rhombohedral Zr4C2S (space group R-3m) was studied in r2SCAN, where its energy above the convex hull equals 42 meV/atom, its cohesive energy E_c equals 7.01 eV/atom, its D(E_F) equals 0.37 per eV per atom, its γ_band equals 6.02 mJ/(mol K²) and its density equals 6.10 g/cm^3. Within r2SCAN, tetragonal Sc5RuZn4 (space group P4/mmm) is found to have an energy above the convex hull of 3 meV/atom, a cohesive energy E_c of 3.70 eV/atom, a D(E_F) of 0.63 per eV per atom, a γ_band of 14.7 mJ/(mol K²) and a density of 5.40 g/cm^3. Sr2Pt2Ag (space group Immm) was studied in r2SCAN, where its energy above the convex hull equals 0.0 meV/atom, its cohesive energy E_c equals 4.31 eV/atom, its D(E_F) equals 0.31 per eV per atom, its γ_band equals 3.65 mJ/(mol K²), its density equals 9.31 g/cm^3 and its formation energy per atom including spin-orbit coupling equals -0.713 eV/atom. tetragonal Zr8Ta (space group I4/mmm) was studied in r2SCAN, where its energy above the convex hull equals 124 meV/atom, its cohesive energy E_c equals 5.82 eV/atom, its D(E_F) equals 1.44 per eV per atom, its γ_band equals 30.60 mJ/(mol K²), its density equals 7.40 g/cm^3 and its formation energy per atom including spin-orbit coupling equals 0.121 eV/atom.